{"formula": "Sc2Ru2Ga", "sg": "P4/mbm, #127", "xc": "r2SCAN", "mean Bader atomic volume of scandium [Å3]": 11.0, "mean Bader atomic volume of ruthenium [Å3]": 23.0, "mean Bader atomic volume of gallium [Å3]": 18.0}
{"formula": "Li2BeH4", "sg": "I-42m, #121", "xc": "r2SCAN", "Be NQCC (absolute value) [MHz]": 0.077, "maximum beryllium nuclear quadrupole resonance (NQR) frequency [MHz]": 0.039, "principal EFG component Vzz at the H site [×10²¹ V/m²]": 0.84, "asymmetry parameter η of the H EFG tensor": 0.55, "H NQCC (absolute value) [MHz]": 0.058, "maximum hydrogen nuclear quadrupole resonance (NQR) frequency [MHz]": 0.052}
{"formula": "CsCuF5", "sg": "Immm, #71", "xc": "r2SCAN", "formation energy [eV atom⁻¹]": -1.90}
{"formula": "cubic K2SiF6(111)/hexagonal MoS2(0001) interface", "xc": "r2SCAN+rVV10 with HSE06 band edges", "valence band lineup (K2SiF6 measured from MoS2) [eV]": -3.97, "conduction band lineup (K2SiF6 measured from MoS2) [eV]": 4.78}
{"formula": "Ca3In3SnBi2", "sg": "P-62m, #189", "xc": "r2SCAN+rVV10", "imaginary part of the interband dielectric function at 3 eV": 14, "imaginary part of the interband dielectric function at 5 eV": 4.5}
{"formula": "VSnPt2Se8", "sg": "C2/m, #12", "xc": "BEEF-vdW", "calculated electronic band gap [eV]": 0.00}
{"formula": "Ti6Ni7Al16", "sg": "Fm-3m, #225", "xc": "r2SCAN", "shortest Ni–Al bond length [angstrom]": 2.40, "shortest Ti–Al bond length [angstrom]": 2.71}
{"formula": "HgCu4", "sg": "I4/m, #87", "case": "under uniaxial strain of -1% in the [110] direction", "xc": "PET-OMat-S (machine-learned potential)", "remark": "without LO-TO splitting", "highest-frequency Γ mode without LO–TO splitting [cm-1]": 185}
{"formula": "CoPbO6At", "sg": "P312, #149", "case": "neutral hydrogen interstitial defect (H_i), 27 atoms/cell", "xc": "r2SCAN+rVV10", "remark": "doubtful", "calculated max. energy gap near EF [eV]": 0.277}
{"formula": "Sr3B2S6", "sg": "C2/c, #15", "case": "T/K = 300", "xc": "r2SCAN", "phonon frequency at 50% of cumulative κ_lat (grain size 100 nm) [cm-1]": 57, "phonon frequency at 90% of cumulative κ_lat (grain size 100 nm) [cm-1]": 116}
{"formula": "ZrTe2S6", "sg": "C2/m, #12", "case": "biaxially strained by -3% in the (001) plane", "xc": "HSE06+D3(BJ)", "softest optical mode frequency at q = 0 (negative if unstable) [cm-1]": -70.50}
{"formula": "TlMgAsO4·6H2O", "sg": "Pmn21", "xc": "r2SCAN+rVV10", "hole mass parallel to the c-axis [m₀]": 5.7, "mh* (∥ a) [m₀]": 9.4, "hole effective mass along the b axis [m₀]": 31}
{"formula": "cubic Co3O4(100)/cubic ZnGa2O4(100) stack", "xc": "r2SCAN+rVV10", "minimum atom–atom distance between film and substrate [angstrom]": 1.90, "interface dipole potential [eV]": -0.51}
{"formula": "AuSiF6", "sg": "P-1, #2", "xc": "r2SCAN", "single-crystal elastic constant C11 [GPa]": 83.8, "single-crystal elastic constant C12 [GPa]": 8.4, "single-crystal elastic constant C13 [GPa]": 32.5, "single-crystal elastic constant C22 [GPa]": 35.0, "single-crystal elastic constant C23 [GPa]": 19.7, "single-crystal elastic constant C33 [GPa]": 63.7}
{"formula": "Zn2TaN3", "sg": "Cmc21, #36", "case": "lithium at the zinc position (Li_Zn), chemical potentials set by the host's decomposition products", "xc": "r2SCAN with HSE06 band edges", "remark": "further charges may be stable", "defect formation energy ΔHD,q (q = +1, EF = EV) [eV]": 3.24, "defect formation energy ΔHD,q (q = 0, EF = EV) [eV]": 2.66, "defect formation energy ΔHD,q (q = -1, EF = EV) [eV]": 3.02}
{"formula": "I41/amd NbBO4(110) on Pm-3m SrTiO3(100)", "xc": "r2SCAN+rVV10 with HSE06 band edges", "valence band lineup (NbBO4 measured from SrTiO3) [eV]": -0.589, "conduction band lineup (NbBO4 measured from SrTiO3) [eV]": 0.378}
{"formula": "NiInO3", "sg": "R3, #146", "xc": "HSE06", "calculated minimum direct band gap [eV]": 2.24, "crystallographic density Dx [g/cm^3]": 6.96}
{"formula": "As2Se2S", "sg": "C2/m, #12", "case": "T/K = 300", "xc": "r2SCAN+rVV10", "50% quantile of the κL-weighted phonon frequency distribution [cm-1]": 43, "90% quantile of the κL-weighted phonon frequency distribution [cm-1]": 98}
{"formula": "RbK2NpCl6", "sg": "P21/c, #14", "xc": "r2SCAN+U", "mean Bader atomic volume of rubidium [Å3]": 28.3, "mean Bader atomic volume of potassium [Å3]": 22.9, "mean Bader atomic volume of neptunium [Å3]": 21.1, "mean Bader atomic volume of chlorine [Å3]": 38.2}
{"formula": "Sc3Cu2Al", "sg": "P4/mmm, #123", "xc": "r2SCAN", "bulk modulus [GPa]": 90}
{"formula": "alpha-Si3N4", "case": "+4.5% equibiaxial strain in (11-20), other strain components zero", "xc": "r2SCAN", "static dielectric constant κ": 8.2, "experiment": "unstrained Si3N4 (α, P31c): static permittivity 7.68 (CVD, at 35 GHz, density 3.15 g/cm3)"}
{"formula": "CaNi2O4", "sg": "Pbcm, #57", "xc": "r2SCAN+U", "Curie point [K]": 55, "magnetic transition temperature (MFA) [K]": 83, "Weiss constant θ [K]": 83, "magnon bandwidth [meV]": 88, "magnon stiffness constant D [meV Å²]": 77, "exchange stiffness coefficient [pJ/m]": 0.88}
{"formula": "NiIrPt2", "sg": "Cmmm, #65", "xc": "r2SCAN", "cell volume per atom [Å³/atom]": 14.1}
{"formula": "Y4B3", "sg": "I4/mmm", "xc": "r2SCAN", "maximum atomic magnetic moment μ_max [μ_B]": 0.09, "volume magnetization μ0M [T]": 0.00, "absolute DOS spin polarization at EF [%]": 0.00, "energetic preference for ferromagnetism over the lowest-lying alternative ordering [meV per magnetic atom]": -31}
{"formula": "ZrPdCu2", "sg": "Pmmn, #59", "xc": "r2SCAN", "resistivity–mean free path product along the worst axis [×10⁻¹⁶ Ω m²]": 27.1}
{"formula": "BaScCo4P4", "sg": "P4/mmm, #123", "xc": "r2SCAN", "volume magnetization μ0M [T]": 0.20, "Fermi-level spin polarization [%]": 0.0}
{"formula": "MnSn2", "sg": "I4/mcm, #140", "xc": "r2SCAN", "modulus of rigidity [GPa]": 40.8, "modulus of elasticity in tension [GPa]": 98.5, "ν": 0.21, "crystallographic density Dx [g/cm^3]": 7.68, "bulk modulus −V(∂P/∂V) [GPa]": 55.9, "universal elastic anisotropy index": 0.05}
{"formula": "ordered Ba0.25Ca0.75Se", "sg": "P63/mmc, #194", "case": "T/K = 600", "xc": "r2SCAN+rVV10", "phonon frequency at 50% of cumulative κ_lat (grain size 100 nm) [cm-1]": 78, "phonon frequency at 90% of cumulative κ_lat (grain size 100 nm) [cm-1]": 127}
{"formula": "Ca4ZrTi3Ge4O20", "sg": "P-1, #2", "xc": "r2SCAN", "single-crystal elastic constant C24 [GPa]": -7.9, "single-crystal elastic constant C25 [GPa]": -15.9, "single-crystal elastic constant C26 [GPa]": 6.9, "single-crystal elastic constant C34 [GPa]": -23.5, "single-crystal elastic constant C35 [GPa]": 15.4, "single-crystal elastic constant C36 [GPa]": -16.1}
{"formula": "Sr2SnS4", "sg": "Ama2, #40", "case": "antimony at the tin position (Sb_Sn), in the growth environment that most promotes this defect", "xc": "r2SCAN+rVV10 with HSE06 band edges", "remark": "further charges may be stable", "formation energy with the Fermi level at midgap [eV]": 0.67}
{"formula": "Ti3Zn2In2", "sg": "Cmmm", "xc": "r2SCAN", "bulk modulus [GPa]": 103}
{"formula": "Sr2PtSn3", "sg": "Fmmm, #69", "xc": "r2SCAN", "imaginary part of the interband dielectric function at 3 eV": 12, "imaginary part of the interband dielectric function at 5 eV": 5.0}